DFT results

Task: estimate the r2SCAN result for RuHfGe (P-62m, No. 189) (remark: has imaginary modes).
Answer: most negative vibrational frequency of the lattice -83 cm⁻¹ and ω_max 300 cm⁻¹

Task: estimate the r2SCAN result for Mg2ZnBN3 (P63/mmc).
Answer: crystal density 3.27 g/cm^3, formation energy ΔEcp relative to the most competing phases 12 meV per atom and cohesive energy per atom 4.50 eV/atom

Task: estimate the HSE06 with spin–orbit coupling result for electrons as charge carriers in C2H2BrN3Zn (P21/c, No. 14).
Answer: Seebeck coefficient S at T = 900 K and doping concentration 1e+18 cm⁻³ -769 uV/K, Seebeck coefficient S at T = 900 K and doping concentration 1e+19 cm⁻³ -571 uV/K, Seebeck coefficient S at T = 900 K and doping concentration 1e+20 cm⁻³ -372 uV/K and Seebeck coefficient S at T = 900 K and doping concentration 1e+21 cm⁻³ -172 uV/K

Q: What does r2SCAN give for RhFeMg4La2 (Amm2, No. 38)?
A: The crystal density is 4.73 g/cm^3.

Q: What does r²SCAN with spin–orbit coupling give for C13H9N3O (Cc, No. 9)?
A: The r2SCAN band gap with spin-orbit coupling is 1.74 eV.

Q: What does WC give for the (110) surface of In2SnSe (I-42d) (4.5 Å film)?
A: The surface ionization energy is 4.72 eV.

Q: What does r2SCAN give for Ac2Ge2O7 (P1)?
A: The per-atom electron population of the occupied Ge(4p) states is 1.0, the mean energy of the filled germanium 4p states measured from the valence band edge is -3.52 eV, the per-atom electron population of the occupied O(2p) states is 4.9 and the mean energy of the filled oxygen 2p states measured from the valence band edge is -1.84 eV.

Q: What does r2SCAN give for Sn3Ti2O10 (Cmm2, No. 35)?
A: The calculated electronic band gap Eg in the nonpolar reference state is 1.68 eV.

Q: What does r2SCAN give for PdNiMn6N2 (P4/mmm, No. 123)?
A: The total magnetic moment per atom is 0.03 Bohr magnetons per atom.

Q: What does r2SCAN give for AlIn4Mg3 (I4/mmm, No. 139)?
A: The density of electronic states at εF is 0.39 per eV per atom.

Q: What does r²SCAN+rVV10 give for Cu2RbI3 (Pnma, No. 62)?
A: The volume is 32.9 Å3/atom.

Q: What does r²SCAN+U give for Ni2AgIO6 (R3, No. 146)?
A: The conduction-band effective mass is 0.39 m_0.

Task: estimate the r²SCAN with spin–orbit coupling result for AgRuO3 (R-3).
Answer: MAE per unit volume 2.55 MJ/m³ and MAE 1.0 meV per magnetic atom

Task: estimate the SCAN+rVV10 result for GaAlSe2 (I4/mcm).
Answer: formation energy per atom -0.64 eV/atom

Q: What does r2SCAN give for Ag5Cu3 (P4mm, No. 99)?
A: The optical reflectivity R at 450 nm is 59 %, the optical reflectivity R at 550 nm is 78 %, the optical reflectivity R at 633 nm is 91 % and the optical reflectivity R at 650 nm is 92 %.

Q: What does r2SCAN give for HgGeP2O8 (C2/m, No. 12)?
A: The volume is 12.5 Å3/atom.

Q: What does rVV10 give for SnGe5P6 (Cm) (at 3 GPa)?
A: The minimum optical phonon frequency ω_min at the Γ point (imaginary modes negative) is 60.61 cm⁻¹.

Task: estimate the r²SCAN+rVV10 result for the (105) surface of La2Ru (I4/mmm).
Answer: E_surf 0.85 J/m2

Task: estimate the r2SCAN result for Al2ZnMg5 (Cmcm, No. 63).
Answer: width of the hyperbolic frequency range 0.00 eV and average interband contribution to Im(ε) in the 800–2500 nm range 86

Q: What does HSE06 give for Na3EuP2O8 (C2/m, No. 12)?
A: The calculated energy band gap is 2.87 eV.

Task: estimate the HSE06 result for alpha-potassium tetrabromozincate.
Answer: calculated smallest direct band-gap energy Eg,dir 4.95 eV and calculated SOC-corrected band gap 4.86 eV

Q: What does r²SCAN with HSE06 band edges give for Hf on Lu's site in Lu2ZrO5 (Cmcm)?
A: The emission FWHM at 300 K for hole capture in charge state 0 is 0.67 eV.

Q: What does r2SCAN give for Cd3OsSc4 (P4/mmm, No. 123)?
A: The ωp is 4.20 eV, the r.m.s. Fermi speed is 4.47 ×10⁵ m/s, the figure of merit ρ0λ is 13.7 ×10⁻¹⁶ Ω m², the ħω_p,min is 4.17 eV, the largest intraband plasma frequency is 4.26 eV and the best-axis ρλ is 12.5 ×10⁻¹⁶ Ω m².

Q: What does HSE06 give for the C-Mg pair (C_B–Mg_B) in hexagonal boron nitride (remark: C_B–Mg_B(-2) has rearranged away from the named sites)?
A: The pair binding energy for n-type limit, EF = Ec (energy released on pairing) is 0.98 eV.

Q: What does r2SCAN give for 2H delafossite silver aluminate (for T = 300 K)?
A: The a-axis lattice thermal conductivity is 46 W/(m·K), the LTC along the b-axis is 46 W/(m·K) and the lattice thermal conductivity κl in the c direction is 38 W/(m·K).

Q: What does HSE06 give for a random solid solution of In2V0.5Ti0.5O5 (Pnma, No. 62)?
A: The calculated energy band gap is 2.14 eV.

Q: What does r²SCAN with HSE06 band edges give for C replacing O in Ca2B6O11 (dicalcium hexaborate) (P21/c, No. 14) (Wyckoff 4e, fractional coordinates (0.11, 0.64, 0.03), defect formation energy minimized over allowed chemical potentials) (remark: further charges may be stable)?
A: The midgap formation energy is 3.90 eV.

Task: estimate the MACE-MPA-0 (machine-learned potential) result for CrBaPO6 (P312, No. 149).
Answer: second-order elastic constant C44 31.34 GPa, isotropic Poisson ratio (VRH) 0.339, aggregate compressional wave velocity VP 5.950 km s⁻¹, S-wave velocity of the polycrystalline material 2.936 km s⁻¹ and ΘD (elastic) 414.0 K

Task: estimate the r2SCAN result for AlRhMnTi (I-4m2, No. 119).
Answer: magnitude of e²qQ/h at the Al site 1.33 MHz and highest nuclear quadrupole resonance frequency of aluminum 0.397 MHz

Q: What does PBEsol give for InPt2MgBa (I-4m2, No. 119)?
A: The bulk resistivity × MFP, basal plane is 14.26 10⁻¹⁶ Ω m², the ρλ along the c-axis is 16.99 10⁻¹⁶ Ω m², the isotropic Poisson ratio (VRH) is 0.364, the aggregate compressional wave velocity VP is 3.406 km s⁻¹, the S-wave velocity of the polycrystalline material is 1.576 km s⁻¹ and the ΘD (elastic) is 186.3 K.

Q: What does r2SCAN give for WSb2O6 (P21, No. 4) (for T = 300 K)?
A: The 50% quantile of the κL-weighted phonon frequency distribution for a 100 nm grain size is 59 cm⁻¹ and the 90% quantile of the κL-weighted phonon frequency distribution for a 100 nm grain size is 362 cm⁻¹.

Task: estimate the r2SCAN result for Ba2MoN3 (P-1).
Answer: electron DOS effective mass 1.2 m_0, effective density of states in the conduction band at 300 K 3.4e+19 cm^-3, ΔE to next CB 0.53 eV, effective mass of holes 4.7 m_0, hole DOS effective mass 6.4 m_0 and VB effective density of states at 300 K 4e+20 cm^-3